Computed values

According to r2SCAN, monoclinic ordered Ge0.75Sn0.25O2 (C2/m) has an avg. NN distance at the Sn site (6 neighbors) of 2.034 Å.